Computed values

Task: estimate the GGA-PBEsol result for triclinic AlAs2Ga4N3 (space group P1).
Answer: volume of the conventional unit cell (Z = 1) 148.7 Å³ and volume per atom 14.87 Å³